## C9H12O5 [P2_1]
r2SCAN+rVV10 results
hole mass along the b-axis: 2.5 m_e

## NiAs-type CrSe [P6_3/mmc]
r2SCAN results
elastic constant C11: 111 GPa
elastic constant C12: 80.8 GPa
elastic constant C13: 57.9 GPa
elastic constant C33: 148 GPa
elastic constant C44: 23.8 GPa

## ZnLa2O4 [P4_2/ncm]
r2SCAN results
formation energy per atom: -3.04 eV atom⁻¹

## VLiN [F-43m]
r2SCAN results
remark: the magnetic order is undecided
magnetic moment per atom: 0.64 Bohr magnetons per atom

## Ga3Sr3N5 [P-1]
r2SCAN results
mean net atomic charge of Sr from Bader analysis: 1.48 e
mean net atomic charge of Ga from Bader analysis: 1.49 e
mean net atomic charge of N from Bader analysis: -1.78 e

## Ru3Fe3La2CaSi6 [I-4m2], u: 7.6, double counting: fixed, bands: r2scan, kelvin: 600
r2SCAN+DMFT at 600 K with U = 7.6 eV and a fixed double counting, paramagnetic results
Eg (DMFT, paramagnetic): 0.0 eV
maximum persistent local magnetic moment along one axis in the paramagnetic state (DMFT): 0.95 Bohr magnetons
maximum root-mean-square z component of the instantaneous local moment in DMFT: 1.93 Bohr magnetons

## ZnRh3V2 [P4/mmm]
r2SCAN results
modulus of rigidity: 98.0 GPa
modulus of elasticity in tension: 255 GPa
Poisson's ratio σ: 0.30
crystal density: 9.75 g/cc
hydrostatic bulk modulus: 215 GPa
universal anisotropy index A^U: 0.55

## AgPdMgSc [F-43m]
r2SCAN results
average QTAIM atomic volume of Sc: 11.2 Å3
average QTAIM atomic volume of Mg: 6.1 Å3
average QTAIM atomic volume of Pd: 28.1 Å3
average QTAIM atomic volume of Ag: 26.1 Å3

## SnZnCu2S4 [I-4]
r2SCAN results
valence-band hole effective mass within the ab plane: 0.90 m_e
effective mass of holes in the c direction: 0.77 m_e

## Na2LaReN4 [I-4]
HSE06 results
cell volume per atom: 17.6 A^3/atom

## 4H-AlN, cobalt on the aluminum site (Co_Al), 2b position, (x, y, z) = (1/3, 2/3, 0.25), growth chemical potentials giving the defect its lowest E_form
r2SCAN with HSE06 band edges results
formation energy (charge +1, Fermi level at VBM): 1.21 eV
formation energy (charge 0, Fermi level at VBM): 2.51 eV
formation energy (charge -1, Fermi level at VBM): 5.13 eV
formation energy (charge -2, Fermi level at VBM): 10.58 eV

## Ag3NiTi8 [P4/mmm]
r2SCAN results
EFG Vzz (Ni): -1.75 ×10²¹ V/m²
Ni quadrupolar asymmetry parameter ηQ: 0.00
magnitude of the Ni quadrupole coupling constant: 6.87 MHz
position of the highest-frequency peak in the nickel NQR spectrum: 3.43 MHz